Simulation summary

formula  symmetry  case  functional  result
Mn4 Nb3 V1  P4/mmm, no. 123  -  r2SCAN  lightness in the CIE L*a*b* color space 81; CIE 1976 a* coordinate 0.00; CIELAB b* (+ yellow, − blue) 0.00; metric chroma C*ab 0.00
Rh8Au  I4/mmm  -2% biaxial strain in the (001) plane  r2SCAN  relative change in the (001) interplanar spacing 1.979 %